Formula; Symmetry; System; Functional; Result
VRhIrPt; Pmmm; -; r²SCAN; "ρλ figure of merit along the worst transport axis 8.16 ×10⁻¹⁶ Ω m²; spin polarisation of the current 16 %"
double perovskite Ca2AlTaO6; -; -; r²SCAN; "per-axis rms displacement of Ca atoms from equilibrium at 298 K 0.080 Å; per-axis rms displacement of Al atoms from equilibrium at 298 K 0.058 Å; per-axis rms displacement of Ta atoms from equilibrium at 298 K 0.051 Å; per-axis rms displacement of O atoms from equilibrium at 298 K 0.074 Å"
antiperovskite Fe3SnC; -; (110) face, terminated by half a layer of Fe, with FeSnC beneath; r²SCAN; local magnetic moment of the topmost Fe atoms 2.50 μ_B
LaYMo2N6; Amm2, no. 38; (010)-plane biaxial strain: -2.25%; HSE06; calculated bandgap 1.4 eV